Computed values

ZrTi2Co (P4/mmm) by r²SCAN (remark: the magnetic order is undecided) -> magnetic moment per formula unit 0.97 μB
D03 Fe3Ga (Fm-3m) by revPBE+D3 -> total magnetic moment 5.99 μB per formula unit
Au3InO6 (C2/m) by r²SCAN -> total spin moment 0.00 μB per formula unit
Li4Cu3Ge2C6 (P-3m1) by r²SCAN -> net moment 0.00 μB per formula unit
Sc2Te3 (P21/m) by r2SCAN+rVV10 -> net magnetic moment 0.00 μB per formula unit
CsMnFeSe3 (C2/m) by r2SCAN+rVV10 -> magnetic moment per formula unit 0.00 μB
CoV(BO3)2 (R-3) by r²SCAN -> net moment per formula unit 2.0 μB
Hg2Ir2O7 (Fd-3m) by r²SCAN (remark: the magnetic order is undecided) -> net magnetic moment 1.19 μB per formula unit
K3Ag2NiF9 (P-3m1) by r2SCAN+U -> total magnetic moment 0.00 μB/formula unit
Ca7SnV8O16 (C2) by HSE -> total magnetic moment 0.00 μB/formula unit
RbCuSe4 (P2_12_12_1) by r2SCAN+rVV10 -> magnetic moment 0.00 μB/formula unit
V3Ag4Si6 (I4/mmm) by GGA-PBE -> total magnetic moment 0.00 μB per formula unit